We ran DFT-HSE06 on MgB2GeN4 (space group I-42m, no. 121) (+2.4% uniaxial strain along [100]) and found that its calculated smallest direct gap is 4.343 eV. When Li4NCl (space group R-3m, no. 166) (+1.5% biaxial strain in the (10-10) plane) is calculated with optB88-vdW, the calculated smallest direct gap is 1.934 eV.